Computed values

With HSE06 + spin-orbit coupling, we obtain for the junction between GaSb and Al0.75Ga0.25As0.1875Sb0.8125 on a (001) Al0.75Ga0.25As0.1875Sb0.8125 substrate a conduction-band edge of Al0.75Ga0.25As0.1875Sb0.8125 above that of GaSb of 0.328 eV, a valence-band edge of GaSb above that of Al0.75Ga0.25As0.1875Sb0.8125 of 0.477 eV, a calculated energy gap of GaSb of 0.628 eV and a calculated energy gap of Al0.75Ga0.25As0.1875Sb0.8125 of 1.43 eV.
With HSE06 + spin-orbit coupling, we obtain for the junction between CdTe and ZnMgTe (43.75% Zn) on a (110) Zn0.4375Mg0.5625Te substrate a conduction-band edge of Zn0.4375Mg0.5625Te above that of CdTe of 0.668 eV, a valence-band edge of CdTe above that of Zn0.4375Mg0.5625Te of 0.577 eV, a calculated energy gap of CdTe of 1.21 eV and a calculated energy gap of Zn0.4375Mg0.5625Te of 2.45 eV.
Calculations on YAl0.5Lu0.5O3/KNbO3 on KNbO3(001) with a dielectric-dependent hybrid + spin-orbit coupling (remark: this method failed a lab check: barrier for electrons) yield a conduction-band edge of KNbO3 above that of YAl0.5Lu0.5O3 of -3.747 eV.
With HSE06 + spin-orbit coupling, we obtain for the junction between AlGaN (12.5% Al) and InGaN (37.5% In) on a (10−10) In0.125Ga0.875N substrate a conduction-band edge of In0.375Ga0.625N above that of Al0.125Ga0.875N of -0.881 eV, a calculated energy gap of Al0.125Ga0.875N of 3.17 eV and a calculated energy gap of In0.375Ga0.625N of 1.98 eV.